Calculated properties

Mn₂GaS₄ (Fd3̄m, No. 227); r²SCAN; mean atoms-in-molecules (AIM) charge on Mn: 1.34 e; mean atoms-in-molecules (AIM) charge on Ga: 1.32 e; mean atoms-in-molecules (AIM) charge on S: -1.00 e
ReWCr₁₀ (P1̄, No. 2), under biaxial strain of +2% in the (001) plane; HSEsol; D(E) averaged from about 0.4 eV below to about 0.4 eV above EF: 0.495 states/eV per atom; energy relative to the unstrained structure: 16.84 meV atom⁻¹; half-trace of the in-plane stress tensor (compression negative): 11.20 GPa
K2Fe(PO4)2 (P-3); r²SCAN+U; separation of the two highest valence bands in the VBM spin channel: 0.06 eV
ThNi (Pnma); r²SCAN; electronic DOS at the Fermi energy: 0.80 per eV per atom
Cu₃Ag (P6₃/mmc, No. 194); r²SCAN; mean atoms-in-molecules (AIM) charge on Cu: 0.06 e; mean atoms-in-molecules (AIM) charge on Ag: -0.18 e
NdRu2Ge2 (I4/mmm), (100) surface, 6.3 Å film; PBEsol; D(E) averaged from about 0.2 eV below to about 0.2 eV above EF: 0.720 states/eV per atom
SbS24I3 (R3m); r²SCAN+SOC; energy separation of the spin-split valence bands: 0.00 meV; spin-orbit-induced spin splitting in the conduction band: 0.00 meV
NbCo₄Pt (F4̄3m, No. 216); PBEsol; a: 6.613 Å; mass per unit volume: 12.03 g/cc; average nearest-neighbor distance: 2.464 Å
BaAg₂Sn (R3̄m, No. 166); r²SCAN; electronic DOS at the Fermi energy: 0.29 per eV per atom
TbBS₃ (Pna2₁, No. 33); r²SCAN; K0: 62 GPa
Tl2SnClF5 (I4mm); r²SCAN+rVV10; energy above the ground-state hull: 46 meV atom⁻¹; atomization energy per atom: 3.80 eV atom⁻¹; mass per unit volume: 6.40 g/cc; E_form (SOC): -2.202 eV atom⁻¹
Sc₃Pd₂ (P4/mmm, No. 123); r²SCAN; total magnetic moment per atom: 0.0 Bohr magnetons per atom